Calculated properties

Within r2SCAN, GaAlBP3 (P3m1, no. 156) (4 GPa) is found to have a calculated band gap of 1.12 eV.

Ba3Sc2WO9 (P-3m1, no. 164) was studied in r2SCAN, where its electron mass (in the ab plane) equals 1.0 m_e and its electron mass (along c) equals 1.3 m_e.

Within HSE06, Nb on Ti's site next to a vacancy of Ti in tetragonal SrTiO3 (I4/mcm) (remark: sensitive to the host's soft mode; the perfect host can distort, which the reference lacks; the host may rearrange around Nb_Ti–v_Ti(+1); Nb_Ti–v_Ti can rearrange into a lower defect) is found to have a transition level above valence band (+1/-3) of 1.23 eV.

LiBaInBr4 (P2_1/m, no. 11) was studied in r2SCAN+rVV10, where its band centre from the valence band top (filled shells, Br 4p) equals -2.00 eV.